DFT results

Formula, Space group, Case, Theory, Remark, Result
alpha-neodymium metaborate, -, O_i defect, r²SCAN with HSE06 band edges, further charges may be stable, zero phonon line (electron capture at charge -1) 5.18 eV; relaxation energy (electron capture at charge -1) 1.68 eV; mean phonon energy (electron capture at charge -1) 92 meV; lower bound on the Huang Rhys factor (electron capture at charge -1) 18.4; classical barrier to nonradiative capture (electron capture at charge -1) 1.82 eV; emission peak if radiative (electron capture at charge -1) 3.50 eV
polar orthorhombic hafnium dioxide, "Pca21, orthorhombic", vanadium atom occupying a hafnium lattice site, DD-RSH-CAM, -, zero phonon line (electron capture at charge 0) 4.47 eV; mean phonon energy (electron capture at charge 0) 83 meV
wurtzite beryllium telluride, "P63mc, hexagonal", Be_i defect, r²SCAN with HSE06 band edges, -, zero phonon line (electron capture at charge +2) 1.69 eV; relaxation energy (electron capture at charge +2) 0.80 eV; emission peak if radiative (electron capture at charge +2) 0.90 eV; emission width at 300 K (electron capture at charge +2) 0.48 eV
GaPSeS3, P1, Se on Ga's site, r²SCAN with HSE06 band edges, -, zero phonon line (electron capture at charge 0) 1.63 eV; relaxation energy (electron capture at charge 0) 0.59 eV; mean phonon energy (electron capture at charge 0) 35 meV; classical barrier to nonradiative capture (electron capture at charge 0) 0.47 eV; emission peak if radiative (electron capture at charge 0) 1.05 eV; emission width at 300 K (electron capture at charge 0) 0.44 eV
M-Ta3LiO8, -, "W_Ta defect, site multiplicity 4, Wyckoff letter e, coordinates 0 0.67 0.25", hybrid DFT (HSE06), -, zero phonon line (hole capture at charge 0) 3.60 eV; relaxation energy (hole capture at charge 0) 0.88 eV; mean phonon energy (hole capture at charge 0) 99 meV; lower bound on the Huang Rhys factor (hole capture at charge 0) 8.9; classical barrier to nonradiative capture (hole capture at charge 0) 2.09 eV; emission peak if radiative (hole capture at charge 0) 2.72 eV
alpha-lanthanum metaborate, -, B_i defect, r²SCAN with HSE06 band edges, further charges may be stable, zero phonon line (hole capture at charge -2) 5.87 eV; relaxation energy (hole capture at charge -2) 1.23 eV; mean phonon energy (hole capture at charge -2) 79 meV; lower bound on the Huang Rhys factor (hole capture at charge -2) 15.6; classical barrier to nonradiative capture (hole capture at charge -2) 4.39 eV; emission peak if radiative (hole capture at charge -2) 4.64 eV
NASICON NaSn2P3O12, "R-3c, rhombohedral", O_i defect, r²SCAN with HSE06 band edges, further charges may be stable, zero phonon line (hole capture at charge -2) 3.43 eV
NaCaSiO3(OH), P21, interstitial Si, r²SCAN with HSE06 band edges, -, zero phonon line (hole capture at charge -2) 5.47 eV; relaxation energy (hole capture at charge -2) 1.45 eV; mean phonon energy (hole capture at charge -2) 67 meV; lower bound on the Huang Rhys factor (hole capture at charge -2) 21.8; classical barrier to nonradiative capture (hole capture at charge -2) 2.79 eV; emission peak if radiative (hole capture at charge -2) 4.02 eV
tetragonal scandium tellurate, "P42/mnm, tetragonal", H_i defect, r²SCAN with HSE06 band edges, -, zero phonon line (hole capture at charge -1) 2.72 eV; relaxation energy (hole capture at charge -1) 1.04 eV; mean phonon energy (hole capture at charge -1) 73 meV; lower bound on the Huang Rhys factor (hole capture at charge -1) 14.3; classical barrier to nonradiative capture (hole capture at charge -1) 0.67 eV; emission peak if radiative (hole capture at charge -1) 1.67 eV
Mg5CdO6, C2/m, interstitial O, r²SCAN with HSE06 band edges, further charges may be stable, zero phonon line (hole capture at charge -1) 3.37 eV; relaxation energy (hole capture at charge -1) 2.28 eV; mean phonon energy (hole capture at charge -1) 44 meV; lower bound on the Huang Rhys factor (hole capture at charge -1) 52.0; classical barrier to nonradiative capture (hole capture at charge -1) 0.13 eV; emission peak if radiative (hole capture at charge -1) 1.09 eV
ilmenite SnTiO3, -, Ti_Sn defect, r²SCAN+rVV10 with HSE06 band edges, further charges may be stable, zero phonon line (hole capture at charge +1) 1.28 eV; relaxation energy (hole capture at charge +1) 0.80 eV; mean phonon energy (hole capture at charge +1) 71 meV; lower bound on the Huang Rhys factor (hole capture at charge +1) 11.3; classical barrier to nonradiative capture (hole capture at charge +1) 0.07 eV
chalcopyrite copper gallium ditelluride, -, Si_Ga defect, r²SCAN+rVV10 with HSE06 band edges, further charges may be stable, zero phonon line (hole capture at charge -1) 1.00 eV; relaxation energy (hole capture at charge -1) 0.54 eV; emission peak if radiative (hole capture at charge -1) 0.46 eV; emission width at 300 K (hole capture at charge -1) 0.40 eV
Y3TaO7, C2221, "N on O's site, site 4b at 0 0.43 0.25", r²SCAN with HSE06 band edges, -, zero phonon line (electron capture at charge 0) 4.16 eV; relaxation energy (electron capture at charge 0) 1.25 eV; mean phonon energy (electron capture at charge 0) 56 meV; lower bound on the Huang Rhys factor (electron capture at charge 0) 22.2; emission peak if radiative (electron capture at charge 0) 2.91 eV
Ba2TiS4, Pnma, Nb on Ti's site, r²SCAN+rVV10 with HSE06 band edges, further charges may be stable, zero phonon line (hole capture at charge 0) 2.23 eV; relaxation energy (hole capture at charge 0) 0.50 eV; mean phonon energy (hole capture at charge 0) 33 meV; lower bound on the Huang Rhys factor (hole capture at charge 0) 15.2; classical barrier to nonradiative capture (hole capture at charge 0) 1.50 eV; emission peak if radiative (hole capture at charge 0) 1.73 eV
cubic diamond (carbon), -, I_C defect, r²SCAN with HSE06 band edges, -, zero phonon line (electron capture at charge +2) 3.30 eV; relaxation energy (electron capture at charge +2) 0.40 eV; mean phonon energy (electron capture at charge +2) 99 meV; lower bound on the Huang Rhys factor (electron capture at charge +2) 4.0; classical barrier to nonradiative capture (electron capture at charge +2) 5.22 eV; emission peak if radiative (electron capture at charge +2) 2.90 eV
tetragonal perovskite barium titanium oxide, -, V_Ti defect, r²SCAN with HSE06 band edges, "By its imaginary polar vibration the perfect crystal would distort at 0 K, and these numbers are for the undistorted form", zero phonon line (electron capture at charge +1) 2.29 eV; relaxation energy (electron capture at charge +1) 1.15 eV; mean phonon energy (electron capture at charge +1) 95 meV; classical barrier to nonradiative capture (electron capture at charge +1) 0.29 eV; emission peak if radiative (electron capture at charge +1) 1.15 eV
cubic SnTiBa2O6, "Fm-3m, cubic", V_Ti defect, r²SCAN with HSE06 band edges, -, zero phonon line (electron capture at charge 0) 2.89 eV; relaxation energy (electron capture at charge 0) 2.42 eV; mean phonon energy (electron capture at charge 0) 37 meV; lower bound on the Huang Rhys factor (electron capture at charge 0) 64.9; classical barrier to nonradiative capture (electron capture at charge 0) 0.02 eV
orthorhombic strontium hafnium oxide, "Pnma, orthorhombic", "N_O defect, Wyckoff position 8d at (0.22, 0.54, 0.72)", hybrid DFT (HSE06), further charges may be stable, zero phonon line (electron capture at charge 0) 3.66 eV; relaxation energy (electron capture at charge 0) 1.20 eV; mean phonon energy (electron capture at charge 0) 52 meV; lower bound on the Huang Rhys factor (electron capture at charge 0) 23.1; classical barrier to nonradiative capture (electron capture at charge 0) 1.26 eV; emission peak if radiative (electron capture at charge 0) 2.46 eV
Ca3Ge2As4, P21/c, "N on As's site, site 4e at 0.03 0.69 0.22", r²SCAN with HSE06 band edges, -, zero phonon line (hole capture at charge -2) 0.93 eV; relaxation energy (hole capture at charge -2) 0.36 eV; mean phonon energy (hole capture at charge -2) 27 meV; lower bound on the Huang Rhys factor (hole capture at charge -2) 13.4; classical barrier to nonradiative capture (hole capture at charge -2) 0.23 eV; emission peak if radiative (hole capture at charge -2) 0.58 eV
wurtzite BeSe, P63mc, Mn on Be's site, r²SCAN with HSE06 band edges, further charges may be stable, zero phonon line (hole capture at charge -1) 3.73 eV; relaxation energy (hole capture at charge -1) 0.13 eV; emission peak if radiative (hole capture at charge -1) 3.60 eV; emission width at 300 K (hole capture at charge -1) 0.19 eV
orthorhombic InLiK2As2, "Cmce, orthorhombic", vanadium atom occupying a lithium lattice site, r²SCAN+rVV10 with HSE06 band edges, -, zero phonon line (electron capture at charge +2) 0.95 eV; relaxation energy (electron capture at charge +2) 0.25 eV; mean phonon energy (electron capture at charge +2) 20 meV; lower bound on the Huang Rhys factor (electron capture at charge +2) 12.4; classical barrier to nonradiative capture (electron capture at charge +2) 0.50 eV; emission peak if radiative (electron capture at charge +2) 0.70 eV
orthorhombic PbUO8Se2, "Pmc21, orthorhombic", H_i defect, r²SCAN with HSE06 band edges, -, zero phonon line (hole capture at charge 0) 1.89 eV; relaxation energy (hole capture at charge 0) 0.72 eV; mean phonon energy (hole capture at charge 0) 79 meV; classical barrier to nonradiative capture (hole capture at charge 0) 0.48 eV; emission peak if radiative (hole capture at charge 0) 1.17 eV; emission width at 300 K (hole capture at charge 0) 0.59 eV
zinc-blende InP, F-43m, Ba on In's site, DD-RSH-CAM, -, zero phonon line (hole capture at charge -1) 0.85 eV; mean phonon energy (hole capture at charge -1) 18 meV
BaP10, Cmc21, "Si on P's site, site 4a at 0 0.41 0.22", r²SCAN with HSE06 band edges, further charges may be stable, zero phonon line (electron capture at charge 0) 1.01 eV; relaxation energy (electron capture at charge 0) 0.39 eV; mean phonon energy (electron capture at charge 0) 25 meV; lower bound on the Huang Rhys factor (electron capture at charge 0) 15.7; classical barrier to nonradiative capture (electron capture at charge 0) 0.24 eV; emission peak if radiative (electron capture at charge 0) 0.61 eV